r2SCAN run on Ti3Pt2NiGe3 (P3m1) finished: volume of the unit cell (Z = 1) = 150.0 Å³
MACE-MPA-0 (machine-learned potential) run on AuSnBi (P-43m) finished: unit cell volume (Z = 4) = 334.9 Å³, volume per atom = 27.91 Å³
r²SCAN+rVV10 run on In3AsSe2I2 (Imm2) finished: conventional cell volume (16 atoms) = 532.5 Å³
PBEsol run on Si4GeC3 (P-43m) finished: cell volume V = 100.8 Å³, number of atoms in the cell = 8
r²SCAN+D3(BJ) run on C7H8O2Te (P-1) finished: unit cell volume = 380.9 Å³, number of atoms in the cell = 36, volume per atom = 10.58 Å³
PET-OMat-S (machine-learned potential) run on W2MoO9 (Cmmm) finished: volume of the conventional unit cell = 372.0 Å³, number of atoms in the cell = 24
r2SCAN run on Ti2W3Al (R-3m) finished: volume of the conventional unit cell (hexagonal axes, Z = 3) = 302.0 Å³
HSE06 run on YZn2Al (P63/mmc) finished: unit cell volume (Z = 2) = 153.3 Å³